DFT results

formula; space group; functional; result
monoclinic Ca₂SbTeI₅; C2/m; r2SCAN+rVV10; "volume of the conventional unit cell (36 atoms) 1411 Å³; volume per atom 39.19 Å³"
tetragonal Ba₂PtAgN; P4/mmm; r²SCAN; volume of the conventional unit cell (Z = 1) 129.2 Å³
tetragonal SrCuO₂; -; OFR2; "volume of the conventional unit cell 52.22 Å³; number of atoms in the cell 4"
Y2CI2; P-3m1; r2SCAN+rVV10; "volume of the conventional unit cell 134.9 Å³; number of atoms in the cell 5"
tetragonal NaAgO; I4/mmm; r2SCAN+rVV10; "volume of the conventional unit cell 401.0 Å³; number of atoms in the cell 24"
FrLiMgTe2; I-4m2; HSE06; "volume of the conventional unit cell 348.2 Å³; number of atoms in the cell 10"
cubic Ti₃Ag; Pm3̄n; r²SCAN; volume of the conventional unit cell (Z = 2) 134.3 Å³
cubic Cd₃BeTe₄; P4̄3m; r2SCAN+rVV10; "volume of the conventional unit cell (Z = 1) 249.3 Å³; volume per atom 31.16 Å³"
full-Heusler TiRu₂Ge; -; r²SCAN; "volume of the conventional unit cell 221.0 Å³; number of atoms in the cell 16"
trigonal HfPdNiAl; P3̄m1; MACE-MPA-0 (machine-learned potential); "volume of the conventional unit cell 126.3 Å³; number of atoms in the cell 8; volume per atom 15.78 Å³"
orthorhombic TaRu₂; Cmmm; HSE06; volume of the conventional unit cell (12 atoms) 177.6 Å³
trigonal Sc₁₅MgC₈; P3m1; r²SCAN; "volume of the conventional unit cell 431.5 Å³; number of atoms in the cell 24"
rhombohedral MgSn₂P₂; R3̄m; r2SCAN+rVV10; volume of the conventional unit cell (hexagonal axes, 15 atoms) 330.2 Å³
triclinic Au₅Ga₂Bi₂; P1̄; r²SCAN; "volume of the conventional unit cell 209.5 Å³; number of formula units Z 1"
orthorhombic Hg₃ZnS₂Te₂; Pmm2; PBEsol; "volume of the conventional unit cell 223.9 Å³; number of atoms in the cell 8"
HfTiSi; P-62m; BLYP; "volume of the conventional unit cell (Z = 3) 160.9 Å³; volume per atom 17.87 Å³"